Task: estimate the r2SCAN result for VCu<sub>4</sub>ZnAl<sub>2</sub> (P4/mmm).
Answer: electrons per atom (filled shells, V 3d) 4.0, band centre from the Fermi level (filled shells, V 3d) -1.86 eV, electrons per atom (filled shells, Cu 3d) 9.7, band centre from the Fermi level (filled shells, Cu 3d) -3.81 eV, electrons per atom (filled shells, Zn 3d) 10 and band centre from the Fermi level (filled shells, Zn 3d) -8.01 eV

Task: estimate the r2SCAN result for Y<sub>3</sub>Ru<sub>2</sub>Ga<sub>4</sub> (C2/m) (remark: metallic, and in good metals electrons carry most of the heat).
Answer: bulk over shear modulus 2.07, longitudinal sound speed 4.92 km/s, transverse sound speed 2.67 km/s, mean sound speed 2.98 km/s, Debye temperature 327 K and minimum lattice thermal conductivity 0.78 W/(m K)

Task: estimate the r²SCAN shifted to the HSE06 gap result for 2H-AgGaO2 (P63/mmc).
Answer: refractive index at long wavelengths 2.23, electronic permittivity 4.96, refractive index at 589 nm 2.31, birefringence at long wavelengths 0.091, birefringence at 589 nm 0.117 and onset of direct absorption at 1 per μm 4.08 eV

Q: What does r2SCAN give for a calcium-on-aluminum substitution (Ca<sub>Al</sub>) in glassy Al<sub>2</sub>HfO<sub>5</sub> (averaged over sites, Fermi level at the valence band maximum, both Ca and Al referenced to their fcc phases) (remark: the same calculation in HSE06 failed its lab check; a learned potential made the glass)?
A: The formation energy (charge 0) is 3.21 eV and the formation energy (charge -1) is 3.58 eV.